First-principles data

crystal; space group; functional; efficiency of one zone of a flat lens at a wavelength of 532 nm [%]
tetragonal Li2SrTiS4; I-42m, No. 121; Meep, on r²SCAN with the gap of HSE06; 55